Calculated properties

Crystal, Space group, Functional, Remark, Result
K3Gd2Cu2Mo4O20, P1, DFT-r2SCAN, the magnetic order is undecided, net magnetic moment per f.u. 15.00 μB
intermetallic Co6PtPd, P4/mmm, MS2, -, magnetic moment 11.53 μB/formula unit
K3Y3Sb4 (potassium yttrium antimonide), I-43d, DFT-r2SCAN, -, magnetic moment 0.00 μB/formula unit
KBaFeO3 (potassium barium iron oxide), Cmce, r2SCAN+U, -, magnetic moment per formula unit 0.00 μB
Ni12MnGe2Si10, Pmmm, DFT-r2SCAN, -, magnetic moment 0.00 μB/formula unit
Fe3LaCaSrO9, P3m1, BEEF-vdW, another spin order may be lower, total magnetic moment 10.08 μB per formula unit
PbMn2O6 (lead manganese oxide), P-31m, r2SCAN+rVV10, -, magnetic moment per formula unit 0.00 μB
CaSO4, P-43m, DFT-r2SCAN, -, total spin moment 0.00 μB/formula unit